crystal	space group	method	result
monoclinic MoLi<sub>3</sub>F<sub>6</sub>	P2<sub>1</sub>/c	r2SCAN+U	unit-cell volume 209.4 Å³; number of atoms in the cell 20; volume per atom 10.47 Å³
monoclinic Ga<sub>2</sub>Te<sub>4</sub>S	C2/m	DFT-LDA	unit-cell volume (Z = 2) 390.0 Å³
orthorhombic hafnium(IV) silicate	Cmmm	DFT-LDA	unit-cell volume (Z = 2) 119.6 Å³; volume per atom 9.963 Å³
orthorhombic cerium iodosulfide	Pbca	r2SCAN+rVV10	unit-cell volume 741.8 Å³; number of atoms in the cell 24
trigonal TaTiHfN<sub>3</sub>	P3m1	DFT-LDA	unit-cell volume 61.26 Å³; number of formula units Z 1; volume per atom 10.21 Å³
orthorhombic Al<sub>2</sub>InP<sub>3</sub>	Cmc2<sub>1</sub>	GGA-PBE	unit-cell volume (Z = 4) 539.5 Å³
trigonal TiWHfN<sub>3</sub>	P-3m1	PET-OMAD-S (machine-learned potential)	unit-cell volume 122.7 Å³; number of formula units Z 2; volume per atom 10.22 Å³
monoclinic GaCdAgTe<sub>2</sub>Se	Cc	PET-OMat-S (machine-learned potential)	unit-cell volume 748.6 Å³; number of atoms in the cell 24